r²SCAN gives Rb2LiGaF6 (space group Fm-3m, cubic) a centre of the filled Rb p states of -6.14 eV.